Simulation summary

formula, space group, method, n∞, electronic dielectric constant, optical constant n at 589 nm, optical birefringence (λ → ∞), 589 nm birefringence, lowest photon energy with direct absorption coefficient α_dir ≥ 1 μm⁻¹ [eV]
BaInAlTe4, P4/nbm, r²SCAN shifted to the HSE06 gap + spin-orbit coupling, 2.64, 6.95, 3.04, 0.258, 0.377, 1.86